Computed values

- GeSiCSn in P3m1, #156: SCAN+rVV10 conventional cell volume 73.39 Å³, number of atoms in the cell 4
- ScMoO₄F in P4/nmm, #129: hybrid DFT (HSE06) conventional cell volume 207.6 Å³, number of formula units Z 2
- TiSi₅C₆ in P3m1, #156: DFT (PBEsol) conventional cell volume 129.6 Å³, number of formula units Z 1
- NaCl-type TlI: PBEsol+SOC conventional cell volume 323.3 Å³, number of atoms in the cell 8
- Cs₂BrClF₄ in P2/m, #10: r²SCAN+D3(BJ)-ATM conventional cell volume 211.9 Å³, number of atoms in the cell 8
- Sr₄Zr₃PbO₁₂ in P1̄, #2: DFT (PBEsol) conventional cell volume (20 atoms) 277.5 Å³
- IrSi in P2₁3, #198: SevenNet-l3i5 (machine-learned potential) conventional cell volume 108.0 Å³, number of atoms in the cell 8, volume per atom 13.49 Å³
- W₃Ir in Pm3̄n, #223: optB88-vdW conventional cell volume 126.9 Å³, number of formula units Z 2
- RuPtCu₂Al₂ in Fmm2, #42: hybrid DFT (HSE06) conventional cell volume (Z = 4) 337.7 Å³, volume per atom 14.07 Å³
- garnet Li₃Nd₃W₂O₁₂: DFT (r2SCAN) conventional cell volume (Z = 8) 1947 Å³
- AuGaS₂ in P6̄m2, #187: PBE+D3(BJ) conventional cell volume (8 atoms) 179.7 Å³, volume per atom 22.47 Å³
- BaMn₂Bi₂ in I4/mmm, #139: r²SCAN+rVV10 conventional cell volume (10 atoms) 293.1 Å³
- InGa₂N₃ in Cmc2₁, #36: r²SCANh conventional cell volume (Z = 4) 300.2 Å³
- C₈H₃F₂MnO₅ in P2₁/c, #14: r²SCAN+rVV10 conventional cell volume (Z = 4) 929.5 Å³
- VFeNiPt in I4̄m2, #119: DFT (r2SCAN) conventional cell volume 102.5 Å³, number of formula units Z 2
- cobalt blue (CoAl₂O₄): r²SCAN+U conventional cell volume 532.6 Å³, number of atoms in the cell 56